{"formula": "NaInTiF6", "sg": "P312", "xc": "GGA-PBEsol", "remark": "without LO-TO splitting", "highest zone-center phonon frequency [cm⁻¹]": 569}
{"formula": "Hg2SSe", "sg": "P-4m2", "xc": "PET-MAD-S 1.6 (machine-learned potential)", "lowest optical phonon at the zone centre (negative if imaginary) [cm⁻¹]": 20.84}
{"formula": "C11H9Cl2NO5", "sg": "P-1, #2", "xc": "r2SCAN+rVV10", "energy above hull [meV/atom]": 272, "cohesive energy [eV/atom]": 4.95, "density [g/cm³]": 1.79}
{"formula": "Ni3Zn", "sg": "I4/mmm, #139", "xc": "r²SCAN", "remark": "metallic, and in good metals electrons carry most of the heat", "bulk over shear modulus": 2.40, "longitudinal sound speed [km/s]": 5.73, "transverse sound speed [km/s]": 2.97, "mean sound speed [km/s]": 3.32, "Debye temperature [K]": 444, "minimum lattice thermal conductivity [W/(m K)]": 1.3}